Calculated properties

Crystal; Space group; System; Functional; Remark; Result
HfPtS4; P-3m1, No. 164; +1% (0001) biaxial strain; GGA-PBEsol; -; calculated band gap 0.71 eV
FeSbO4 (iron antimonate); I4_1md, No. 109; -; r2SCAN+U; -; bulk modulus 206 GPa
Nb2Pt2InAl; Pm, No. 6; -; r²SCAN; -; calculated least direct gap with spin-orbit coupling 0.38 eV
NaZnAsO4; P63; -; r2SCANh; without LO-TO splitting; top optical phonon 913 cm⁻¹
Ta2CN; Cmc21; (110) surface, 4.1 Å film; r2SCAN+rVV10; -; surface energy 3.13 J/m²
AgRhSe2; R-3m, No. 166; -; r²SCAN; doubtful: the gap is so narrow that the bands may be crossed or inverted; calculated band gap 0.03 eV
Ba2Ca2BiAsO; I4mm, No. 107; 600 K; r2SCAN+rVV10; -; "cubic forces at classical thermal displacements percent of harmonic 23; four phonon percent of heat carrying phonons scattering 18; tunnelling percent of conductivity 11"
AgBiO2; C2/m, No. 12; -; r2SCAN shifted to the HSE06 gap; -; "calculated onset above band gap 0.76 eV; onset of direct absorption at 10 per μm 3.55 eV; direct absorption at 589 nm 0.00 per μm; efficiency of an ideal solar cell 0.5 μm thick by direct absorption 1.8 %"
CsAl(SO4)2 (caesium aluminium sulfate); P-3m1, No. 164; -; r²SCAN; -; "field gradient Vzz (Cs) 3.97 ×10²¹ V/m²; field gradient's asymmetry (Cs) 0.00; quadrupole coupling size (Cs) 0.329 MHz; highest NQR line (Cs) 0.071 MHz; field gradient Vzz (Al) 0.43 ×10²¹ V/m²; field gradient's asymmetry (Al) 0.00"
tetragonal PTO; P4mm, No. 99; niobium on the titanium site (NbTi); r2SCAN with HSE06 band edges; further charges may be stable; "unpaired electrons (charge +1) 0.00; unpaired electrons (charge 0) 1"
Sr4ScMoO8; P2/m, No. 10; (001) surface, 2 O termination above 2 Sr; r2SCAN+U; -; "filled surface states above valence top 0.50 eV; tensile surface stress averaged over directions 0.2 N/m"
Ba2ZnSc(BO3)3; P-1, No. 2; -; r²SCAN; -; energy of formation -2.94 eV per atom
BiScMoO6; P-31c; (11-24) surface, ending in O over O and BiScMoO2, from the bulk band edges; HSE; -; surface ionization energy 6.61 eV
a-Si3N4; -; interstitial calcium atom (Ca_i), site-averaged; HSE; "this method missed its lab check in oxides; a learned potential made the glass; only 2 of 6 sites gave a value"; "vertical level above valence band (charge 0 to +1) 0.77 eV; vertical level below conduction band (charge 0 to +1) 3.40 eV"
LaCuGe; I4_1md, No. 109; -; r²SCAN; -; "nearest neighbours (Cu–Ge) 2.44 Å; nearest neighbours (La–Cu) 3.22 Å"
Ag2ZrS3; C2/m, No. 12; -; r2SCAN shifted to the HSE06 gap; -; "refractive index at long wavelengths 2.78; electronic permittivity 7.74; refractive index at 589 nm 3.16; birefringence at long wavelengths 0.109; birefringence at 589 nm 0.235; onset of direct absorption at 1 per μm 1.87 eV"